DFT results

Within HSE06, SnCoCuSe4 [Imma] is found to have a longest distance from Se to its first shell of neighbours of 2.662 Å.